## Ti5Ir (Cmmm)
r2SCAN meta-GGA results
cell volume (Z = 2): 194.3 Å³
volume per atom: 16.19 Å³

## KAgO2 (C2/m)
vdW-DF2 results
cell volume (8 atoms): 143.4 Å³